First-principles data

Al2CuRuMn [I4mm, no. 107] by DFT-r2SCAN -> net magnetic moment 0.00 μB per formula unit
SrLaTe2 [Pnma] by DFT-PBE -> net magnetic moment 0.00 μB per formula unit
RaPdSi [P21/c] by DFT-r2SCAN -> net magnetic moment 0.00 μB per formula unit
MgPd2In2 [P-3m1] by optB86b-vdW -> net magnetic moment 0.00 μB per formula unit
Cs5Au2Cl3 [P2/m] by r2SCAN+rVV10 -> net magnetic moment 0.00 μB per formula unit
SnHfSrBaO6 [F-43m, no. 216] by DFT-r2SCAN -> net magnetic moment 0.00 μB per formula unit
GaCa3SbO7 [I4mm, no. 107] by DFT-HSE06 -> net magnetic moment 0.00 μB per formula unit
Zr2CdN [P63/mmc] by DFT-r2SCAN -> net magnetic moment 0.00 μB per formula unit
SnGa2In2Te4 [C2, no. 5] by r2SCAN+rVV10 -> net magnetic moment 0.00 μB per formula unit
Ru2GdGeSi [I4mm, no. 107] by MVS (remark: another spin order may be lower) -> net magnetic moment 7.19 μB per formula unit
Na2MnSnI6 [R3] by DFT-PBEsol (remark: other calculations of this phase find no net moment) -> net magnetic moment 5.0 μB per formula unit
VHfSe4 [P2/m, no. 10] by DFT-PBE -> net magnetic moment 1.14 μB per formula unit